Compound & Symmetry & Theory & Result \\
\hline
monoclinic CNiV$_3$ & #11 & r²SCAN & mean Bader charge on vanadium atoms 0.92 e; mean Bader charge on nickel atoms -0.89 e; mean Bader charge on carbon atoms -1.87 e \\
trigonal Cl$_6$KLiSe & #149 & r²SCAN+rVV10 & mean Bader charge on potassium atoms 0.87 e; mean Bader charge on lithium atoms 0.91 e; mean Bader charge on selenium atoms 1.31 e; mean Bader charge on chlorine atoms -0.52 e \\
tetragonal Bi$_2$CaP$_2$Pt$_7$ & #139 & r²SCAN & mean Bader charge on calcium atoms 1.35 e; mean Bader charge on platinum atoms -0.48 e; mean Bader charge on bismuth atoms 0.67 e; mean Bader charge on phosphorus atoms 0.34 e \\
orthorhombic Ba$_3$Eu$_3$NaO$_{20}$Si$_6$ & #40 & r²SCAN & mean Bader charge on sodium atoms 0.90 e; mean Bader charge on barium atoms 1.66 e; mean Bader charge on europium atoms 2.17 e; mean Bader charge on silicon atoms 3.31 e; mean Bader charge on oxygen atoms -1.61 e \\
triclinic C$_{22}$H$_{36}$CdN$_6$O$_{10}$S$_4$ & #2 & r²SCAN+rVV10 & mean Bader charge on nitrogen atoms -0.55 e; mean Bader charge on hydrogen atoms 0.07 e; mean Bader charge on cadmium atoms 1.13 e; mean Bader charge on carbon atoms 0.35 e; mean Bader charge on oxygen atoms -0.80 e; mean Bader charge on sulfur atoms -0.03 e \\
ZrTi2PdN & P4/mmm & r²SCAN & mean Bader charge on zirconium atoms 1.62 e; mean Bader charge on titanium atoms 1.35 e; mean Bader charge on palladium atoms -2.24 e; mean Bader charge on nitrogen atoms -2.07 e \\
tetragonal LaSrZn$_2$ & #123 & r²SCAN & mean Bader charge on strontium atoms 1.24 e; mean Bader charge on lanthanum atoms 1.12 e; mean Bader charge on zinc atoms -1.18 e \\
triclinic C$_{16}$H$_{12}$FeO$_2$Se & #2 & r²SCAN+rVV10 & mean Bader charge on iron atoms 0.86 e; mean Bader charge on carbon atoms 0.04 e; mean Bader charge on oxygen atoms -1.20 e; mean Bader charge on selenium atoms 0.09 e \\
orthorhombic Rh$_2$Sb$_2$ScTa & #31 & r²SCAN & mean Bader charge on scandium atoms 1.59 e; mean Bader charge on tantalum atoms 1.45 e; mean Bader charge on rhodium atoms -1.28 e; mean Bader charge on antimony atoms -0.24 e \\
monoclinic Rb$_2$S$_2$SeSn & #12 & r²SCAN+rVV10 & mean Bader charge on rubidium atoms 0.83 e; mean Bader charge on tin atoms 1.46 e; mean Bader charge on selenium atoms -0.99 e; mean Bader charge on sulfur atoms -1.06 e \\
monoclinic Sc$_4$SnTe$_4$ & #12 & r²SCAN+rVV10 & mean Bader charge on scandium atoms 1.62 e; mean Bader charge on tin atoms -1.70 e; mean Bader charge on tellurium atoms -1.19 e \\
tetragonal Fe$_4$Mn$_3$ & #139 & r²SCAN & mean Bader charge on manganese atoms 0.20 e; mean Bader charge on iron atoms -0.15 e \\
tetragonal As$_2$BaPdPt & #139 & r²SCAN & mean Bader charge on barium atoms 1.32 e; mean Bader charge on palladium atoms -0.26 e; mean Bader charge on platinum atoms -0.69 e; mean Bader charge on arsenic atoms -0.19 e \\
YSc3S6 & P21/m & r²SCAN & mean Bader charge on yttrium atoms 2.03 e; mean Bader charge on scandium atoms 1.88 e; mean Bader charge on sulfur atoms -1.28 e \\
orthorhombic C$_2$Ho$_2$Re & #62 & r²SCAN & mean Bader charge on holmium atoms 1.64 e; mean Bader charge on rhenium atoms 0.09 e; mean Bader charge on carbon atoms -1.68 e \\
tetragonal AgGa$_5$Ti$_4$ & #123 & r²SCAN & mean Bader charge on titanium atoms 0.95 e; mean Bader charge on silver atoms -0.19 e; mean Bader charge on gallium atoms -0.73 e \\
La2PtZn3 & Pmm2 & r²SCAN & mean Bader charge on lanthanum atoms 1.47 e; mean Bader charge on platinum atoms -1.50 e; mean Bader charge on zinc atoms -0.48 e \\
Sc4Rh2PdGa & R-3m & r²SCAN & mean Bader charge on scandium atoms 1.56 e; mean Bader charge on rhodium atoms -1.81 e; mean Bader charge on palladium atoms -1.50 e; mean Bader charge on gallium atoms -1.13 e \\
hexagonal CeGeHIr & #187 & r²SCAN & mean Bader charge on cerium atoms 1.61 e; mean Bader charge on iridium atoms -1.06 e; mean Bader charge on germanium atoms -0.31 e; mean Bader charge on hydrogen atoms -0.24 e \\
Ir2O2F3 & C2/c & r²SCAN & mean Bader charge on iridium atoms 1.81 e; mean Bader charge on oxygen atoms -0.89 e; mean Bader charge on fluorine atoms -0.62 e \\
Pr3Co4Sn13 & Pm-3n & r²SCAN & mean Bader charge on praseodymium atoms 1.44 e; mean Bader charge on cobalt atoms -0.54 e; mean Bader charge on tin atoms -0.16 e \\
Ca9In4N & I4/m & r²SCAN & mean Bader charge on calcium atoms 1.28 e; mean Bader charge on indium atoms -2.36 e; mean Bader charge on nitrogen atoms -2.06 e \\
orthorhombic AgCrO$_4$Pd & #74 & r²SCAN+U & mean Bader charge on silver atoms 0.76 e; mean Bader charge on palladium atoms 1.39 e; mean Bader charge on chromium atoms 1.87 e; mean Bader charge on oxygen atoms -1.01 e \\
monoclinic K$_2$Li$_2$Se$_4$Th & #12 & r²SCAN+rVV10 & mean Bader charge on potassium atoms 0.82 e; mean Bader charge on lithium atoms 0.87 e; mean Bader charge on thorium atoms 2.22 e; mean Bader charge on selenium atoms -1.40 e \\